Computed values

hexagonal TiZnO3 | DFT (r2SCAN) | cell volume (hexagonal axes) 309.0 Å³ | number of atoms in the cell 30
orthorhombic CrHfTi (No. 74) | HSEsol | cell volume (Z = 4) 193.3 Å³